DFT results

formula, symmetry, system, functional, result
SrAu4In2Al, R-3m, -, r²SCAN, E_hull 97 meV atom⁻¹; atomisation energy per atom 3.44 eV per atom; Fermi-level density of states 0.30 per eV per atom; unrenormalised electronic heat capacity coefficient 5.60 mJ/(mol K²); D_calc 10.66 g/cc; formation energy with SOC -0.464 eV per atom
SrCuSF, P4/nmm, -, PET-OMAD-S (machine-learned potential), lowest optical-branch frequency at the BZ center (negative for an imaginary mode) 74.70 1/cm; average linear CTE at 300 K 23.63 10⁻⁶/K; Grüneisen coefficient at a temperature of 300 K 2.141; Cp (300 K) 97.00 J/(mol K); entropy at 298.15 K 131.56 J/(mol K)
VPdAl2, P4/mmm, -, r²SCAN, atomisation energy per atom 4.57 eV per atom; Fermi-level density of states 0.36 per eV per atom; unrenormalised electronic heat capacity coefficient 3.40 mJ/(mol K²); D_calc 6.07 g/cc
CrNi2Pd, P4/mmm, -, r²SCAN, E_hull 86 meV atom⁻¹; atomisation energy per atom 4.21 eV per atom; Fermi-level density of states 0.92 per eV per atom; unrenormalised electronic heat capacity coefficient 8.64 mJ/(mol K²); D_calc 9.24 g/cc
La2PdGe3, Fmmm, -, r²SCAN, E_hull 0.0 meV atom⁻¹; atomisation energy per atom 4.91 eV per atom; Fermi-level density of states 0.58 per eV per atom; unrenormalised electronic heat capacity coefficient 8.16 mJ/(mol K²); D_calc 7.17 g/cc
La4Mn6O19, I23, -, r2SCAN+U, E_hull 0.0 meV atom⁻¹; Fermi-level density of states 0.54 per eV per atom; unrenormalised electronic heat capacity coefficient 36.5 mJ/(mol K²); D_calc 5.83 g/cc
Cr4AuGeC2, P-6m2, -, PBEsol+DMFT, Sommerfeld constant 23.592 mJ/(mol K²)
ScMgCu2, Fm-3m, -, r²SCAN, E_hull 10 meV atom⁻¹; atomisation energy per atom 3.58 eV per atom; Fermi-level density of states 0.58 per eV per atom; unrenormalised electronic heat capacity coefficient 5.44 mJ/(mol K²); D_calc 5.10 g/cc
ScPt5Al2, I4/mmm, -, r²SCAN, E_hull 0.0 meV atom⁻¹; atomisation energy per atom 6.10 eV per atom; Fermi-level density of states 0.18 per eV per atom; unrenormalised electronic heat capacity coefficient 3.28 mJ/(mol K²); D_calc 14.81 g/cc; formation energy with SOC -1.106 eV per atom
Mg6Ga8Al, R-3, -, r²SCAN, E_hull 137 meV atom⁻¹; atomisation energy per atom 2.45 eV per atom; Fermi-level density of states 0.39 per eV per atom; unrenormalised electronic heat capacity coefficient 13.8 mJ/(mol K²); D_calc 4.11 g/cc
FeNi2Pd6, Fmmm, -, r²SCAN, E_hull 0.0 meV atom⁻¹; atomisation energy per atom 4.39 eV per atom; Fermi-level density of states 0.63 per eV per atom; unrenormalised electronic heat capacity coefficient 13.41 mJ/(mol K²); D_calc 10.88 g/cc
CoAl, P6/mmm, -, PBEsol+DMFT, Sommerfeld constant 15.428 mJ/(mol K²)
ZrVSe4, P2_1, "(001) facet, 13.1 Å thick", PBEsol+DMFT, Sommerfeld constant 20.226 mJ/(mol K²)
Ag2InAlSe4, I-4, -, "r2SCAN+rVV10, harmonic", "upper-to-lower edge frequency ratio of the lowest phonon band gap (r2SCAN, 1 if no gap) 1.13; E_ZPE (r2SCAN) 27.4 meV atom⁻¹; vibrational contribution to the entropy at 298 K using the r²SCAN functional 328.8 J/(mol K)"
Fe-doped Co2Al9 (Fe on 1/4 Co sites), -, -, r²SCAN, excess volume relative to the pure elements -1.67 %; ΔHf -0.254 eV/atom; ΔE vs. competing phases 0.0019 eV/atom
Rb2Tl2Br5, Ima2, -, r2SCAN+rVV10, E_hull 88 meV atom⁻¹; atomisation energy per atom 2.80 eV per atom; Fermi-level density of states 0.12 per eV per atom; unrenormalised electronic heat capacity coefficient 2.52 mJ/(mol K²); D_calc 4.44 g/cc; formation energy with SOC -1.241 eV per atom